- thallium monofluoride [P-42<sub>1</sub>m]: r2SCAN+rVV10 mass density 9.11 g/cm³, cohesive energy E<sub>c</sub> 3.51 eV per atom [experiment: TlF (Pbcm): cohesive energy = 582 kJ/mol (heats of formation); TlF (orthorhombic, Pbcm): density = 8.36 g/cm³]
- Sc<sub>4</sub>RhCd [F-43m]: r²SCAN mass density 5.10 g/cm³, ΔE vs. competing phases 6 meV per atom, cohesive energy E<sub>c</sub> 4.27 eV per atom, DOS(E<sub>F</sub>) 1.00 per eV per atom